Computed values

non-crystalline 58.6HfO$_{2}$–31.4ZrO$_{2}$–4.7La$_{2}$O$_{3}$–5.2SiO$_{2}$ (mol%); r2SCAN (remark: a learned potential made the glass); DC dielectric constant 19.282
WRu$_{3}$ (P6$_{3}$/mmc, #194); r2SCAN; ε″ (interband, 0.5 eV) 135; ε″ (interband, 0.75 eV) 51; ε″ (interband, 1 eV) 43; ε″ (interband, 1.25 eV) 41; ε″ (interband, 1.5 eV) 43; ε″ (interband, 2 eV) 38
MgBr2 (I-42d); r2SCAN; V/N 34 A^3/atom
LaZr$_{2}$Ga$_{2}$ (I4/mmm, #139); rVV10 (remark: doubtful: it includes the strain energy of another functional's geometry); E$_{f}$ -0.4 eV atom⁻¹
HoY$_{4}$N$_{5}$ (I4/mmm, #139); r2SCAN; V/N 15 A^3/atom
Ta$_{2}$FePt$_{6}$ (C2/m, #12); r2SCAN; Fe spin moment magnitude (with SOC) 2.75 μ_B
Ba$_{3}$TeS$_{2}$ (Immm, #71); r2SCAN+rVV10; average Bader volume per Ba atom 28.6 Å³; average Bader volume per Te atom 51.7 Å³; average Bader volume per S atom 39.6 Å³
NiCu$_{2}$Al$_{2}$ (R$\bar{3}$m, #166), Co$_{Ni}$ defect, 1 of 7 replaced; PBEsol; electronic density of states near the Fermi level (within about 0.4 eV) 0.587 states/eV per atom; spin polarization near E$_{F}$ -16.28 %; cell spin magnetic moment 2.207 μ_B; maximum atom-resolved spin moment 1.578 μ_B
Mo2Fe3Ge (R-3m); r2SCAN + SOC; local orbital moment on Mo for spin quantisation along the c axis -0.005 μ_B; local orbital moment on Ge for spin quantisation along the c axis 0.003 μ_B; m$_{orb}$(Mo) for M ∥ a -0.002 μ_B
RbNdSe$_{2}$(10$\bar{1}$1)/CuInSe$_{2}$(110) stack; r2SCAN+rVV10; interfacial work of separation 0.446 J/m^2; shortest distance across the interface 2.48 Å; dipole-induced potential shift at the interface -1.45 eV
C$_{4}$H$_{16}$B$_{5}$NO$_{11}$ (P1, #1); r2SCAN+rVV10; number of 2p electrons per carbon atom in filled states 3.0; centre of gravity of the occupied C 2p states with respect to the top of the valence band -3.83 eV; number of 1s electrons per hydrogen atom in filled states 0.6; centre of gravity of the occupied H 1s states with respect to the top of the valence band -5.29 eV; number of 2p electrons per boron atom in filled states 1.1; centre of gravity of the occupied B 2p states with respect to the top of the valence band -5.01 eV
Ag/CdSe(0001) interface; r2SCAN with HSE06 band edges (remark: this method failed a lab check: a barrier's change between two contacts on one III–V crystal; this method failed a lab check: a barrier's change between two nitrides or other such compounds on Si or Ge); Schottky barrier to the conduction band 0.33 eV; Schottky barrier to the valence band 1.08 eV; vs expt.: Ag on CdSe: Schottky barrier for electrons 0.43 eV (300 K)
zinc-blende CdTe (F-43m), Ag on Cd's site next to Na on Cd's site; HSE06; binding energy of the complex for (Ag$_{Cd}$-Na$_{Cd}$)$^{×}$ from Ag$_{Cd}^{×}$ + Na$_{Cd}$′ + h⁺ (isolated defects minus complex) 0.77 eV; binding energy of the complex for (Ag$_{Cd}$-Na$_{Cd}$)′′ from Ag$_{Cd}$′ + Na$_{Cd}$′ (isolated defects minus complex) -0.32 eV
ScTi2Al5 (I4/mmm); isotropic Eliashberg theory in r2SCAN; r2SCAN-based isotropic Migdal–Eliashberg critical temperature corrected for spin-orbit interaction where applicable 0.0 K
AgIn3P2Se2 (P-4m2); HSE06 + SOC; S$_{undoped}$(600 K) with DOS scattering -756 uV/K; S$_{undoped}$(900 K) with DOS scattering -488 uV/K
ErPt2 (Fd-3m); r2SCAN; shortest Pt–Pt bond length 2.69 Å; first-neighbor distance r(Er–Pt) 3.15 Å